TaFeIrPt [Pmmm] was studied in r2SCAN meta-GGA, where its unscreened plasma energy of free electrons equals 4.31 eV, its least unscreened plasma energy over polarisations equals 4.18 eV, its lowest plasmon equals 14.48 eV, its sunlight absorbed by an opaque piece equals 43 %, its daylight through a 10 nm film equals 10 % and its width of hyperbolic range equals 0.00 eV.
Within r²SCAN+U, trigonal YbFeTeO6 [P-31c] is found to have a volume of 12 Å³/atom.
Within r²SCAN+rVV10, orthorhombic CsAg2VS4 [Ama2] (elements: metals) is found to have an energy of the cheapest swap of two unlike atoms of 1.52 eV.
Within r2SCAN meta-GGA, orthorhombic LaYRh2In4 [Amm2] is found to have a mean interband ε2 from 800 to 2500 nm of 31.
Experiment gives RbCl (Fm-3m) a band gap of 8.2 eV (rocksalt, 80 K, direct, Γ15(3/2)-Γ1 interband threshold, optical absorption). rock-salt RbCl [Fm-3m] was studied in GGA-PBEsol, where its calculated smallest direct gap equals 4.894 eV.
tetragonal Y2MgRh4As3 [P-4m2] was studied in r2SCAN meta-GGA, where its interband ε2 (3 eV) equals 13 and its interband ε2 (5 eV) equals 7.1.
Within r²SCAN+U, triclinic ZnMn2GaO6 [P1] is found to have an elastic constant (C44) of 74.2 GPa, an elastic constant (C55) of 63.6 GPa, an elastic constant (C66) of 102 GPa, an elastic constant (C14) of -3.2 GPa, an elastic constant (C15) of 2.8 GPa and an elastic constant (C16) of -16.8 GPa.
tetragonal MgTiZn [P4/nmm] was studied in MS-B86bl, where its density of states within about 0.2 eV of the Fermi level equals 0.623 states/eV per atom.
The (02-21) surface of Ni(NO3)2 [R-3] was studied in r²SCAN+U+rVV10, where its surface energy equals 0.5 J/m2.
Within GGA-PBEsol, monoclinic VNbO4 [C2/c] is found to have a magnetic moment of 0.3 μB/atom.
hexagonal Zr5AgSn3 [P63/mcm] was studied in r2SCAN meta-GGA, where its rms displacement at 298 K (Zr, c) equals 0.090 Å, its rms displacement at 298 K (Zr, perpendicular to c) equals 0.088 Å, its rms displacement at 298 K (Ag, c) equals 0.110 Å, its rms displacement at 298 K (Ag, perpendicular to c) equals 0.141 Å, its rms displacement at 298 K (Sn, c) equals 0.088 Å and its rms displacement at 298 K (Sn, perpendicular to c) equals 0.083 Å.
Within r2SCAN meta-GGA, WCr2Al [Fm-3m] is found to have a plasma frequency of 1.70 eV, a rms Fermi velocity of 4.25 ×10⁵ m/s, a resistivity times mean free path of 76.0 ×10⁻¹⁶ Ω m² and a spin polarisation of current of -100 %.
cubic Ti3PS3 [I4132] was studied in r2SCAN meta-GGA, where its absorption of a small sphere in water (400 to 700 nm) equals 20 μm²/μm³ and its absorption of a small sphere in water (700 to 1350 nm) equals 9.8 μm²/μm³.
Mobile electrons in cubic ZnTa2N4 [Fd-3m] was studied in r²SCAN + spin-orbit coupling (remark: The undoped crystal's own electrons and holes change the coefficient by 10 μV/K or more up to 10¹⁸ per cm³ at 600 K and up to 10¹⁹ at 900 K, and the second set's often at heavier doping and lower temperature too. Those values hang on the gap, and on giving electrons and holes the same relaxation time. r2SCAN usually makes a gap too narrow. HSE06 gives these bands a gap of 1.10 eV), where its highest power factor over relaxation time (with a coefficient of at least 100 microvolt per K, 900 K) equals 19 ×10¹⁰ W/(m K² s).
Within r²SCAN + spin-orbit coupling, Mn3Pd4Ag [Pmmm] is found to have an orbital moments (spins along b, Ag) of 0.007 μB and an orbital moments (spins along c, Ag) of 0.006 μB.
tetragonal AgInGeS4 [I-4] was studied in r2SCAN meta-GGA, where its mean longitudinal polar phonon equals 32 meV.
cubic ScTi3O6 [Ia-3] (u: 4.3, double counting: following, bands: r2scan, kelvin: 600) was studied in r²SCAN+DMFT at 600 K with U = 4.3 eV, where its magnetic ions' share of the states at the poorer edge of the gap by DMFT, taken as 0 if there is no gap or a wide band sets it equals 0.00 %.
tetragonal ordered Cd0.75Zn0.25Se [P-4m2] was studied in r2SCAN meta-GGA, where its lowest optical phonon at the zone centre (negative if imaginary) equals 37.69 cm⁻¹, its mean lattice thermal conductivity at 300 K equals 5.426 W/(m K), its lattice thermal conductivity across the c axis at 300 K equals 5.666 W/(m K), its lattice thermal conductivity along the c axis at 300 K equals 4.948 W/(m K) and its mean lattice thermal conductivity at 300 K with a single isotope of each element equals 5.533 W/(m K).
monoclinic Hg2CrTa2Se6 [C2/m] was studied in HSE06 hybrid DFT, where its calculated band gap equals 0.0 eV.
Within HSE06 hybrid DFT, O on F's site next to a vacancy of F in CaF2 [Fm-3m] (remark: the host may rearrange around O_F–v_F(+2); the host may rearrange around O_F(+2)) is found to have a binding energy (positive if they attract) (Fermi level at the host's own trapped hole's level) of -0.83 eV.
η2-CuAl [C2/m] (at T = 600 K) was studied in r2SCAN meta-GGA (remark: metallic, and in good metals electrons carry most of the heat; by r2SCAN, their part is 150 W/(m K) at 300 K; the lattice part leaves out scattering by electrons, so may be too high), where its lattice thermal conductivity (a) equals 2.2 W/(m K), its lattice thermal conductivity (b) equals 2.8 W/(m K) and its lattice thermal conductivity (c) equals 2.2 W/(m K).
AgNO3 [R3m] was studied in r2SCAN meta-GGA, where its mean Bader charge (Ag) equals 0.80 e, its mean Bader charge (N) equals 0.87 e and its mean Bader charge (O) equals -0.56 e.
Within HSE06 hybrid DFT, trigonal CaAs2O6 [P-31m] is found to have a calculated least direct gap of 6.16 eV, a density of 4.60 g/cm³ and an energy above competing phases of -69 meV/atom.
Within r²SCAN+rVV10, trigonal FeAl2Se4 [P-3m1] (remark: the magnetic order is undecided) is found to have a largest atomic moment of 3.41 μB and a magnetisation of 0.00 T.
Within r2SCAN meta-GGA, ScPt [Pnma] is found to have a shear modulus of 39.1 GPa, a Young's modulus of 107 GPa, a Poisson ratio of 0.36, a density of 10.8 g/cm³, a hydrostatic bulk modulus of 125 GPa and a universal anisotropy index of 0.56.
Within DFT-LDA, monoclinic Ni2Cu4Sn5 [C2/c] is found to have a magnetic moment of 0.0 μB/atom.
amorphous Si0.38B0.34Al0.28O1.69 was studied in r²SCAN+rVV10 (remark: a learned potential made the glass), where its density equals 2.188 g/cm³, its Young's modulus equals 54.524 GPa, its mean coordination of the cations equals 3.716, its mean bond length equals 1.596 Å and its formation energy equals -2.844 eV/atom.
Within r2SCAN meta-GGA, tetragonal Cu5Ag2 [I4/mmm] is found to have a shear modulus of 30.6 GPa, a Young's modulus of 85.5 GPa, a Poisson ratio of 0.40, a density of 9.63 g/cm³, a hydrostatic bulk modulus of 137 GPa and a universal anisotropy index of 11.
Within r2SCAN meta-GGA, Pd substituting for Cu in Cu3AsS4 [P-43m] (8.33% Pd) is found to have a density of states within about 0.4 eV of the Fermi level of 0.367 states/eV per atom.
Within r²SCAN+rVV10, triclinic C6H4FeN3O4S [P-1] is found to have an energy above hull of 565 meV/atom, a cohesive energy of 4.81 eV/atom and a density of 2.01 g/cm³.
Within r2SCAN meta-GGA, orthorhombic Sr2Fe4GeP3 [Amm2] is found to have a log moment slope with log volume of 0.95 and a hydrostatic bulk modulus of 60.7 GPa.
rhombohedral Sr3GeN3 [R-3] was studied in r²SCAN shifted to the HSE06 gap, where its refractive index at 589 nm (across c) equals 2.73 and its refractive index at 589 nm (along c) equals 1.63.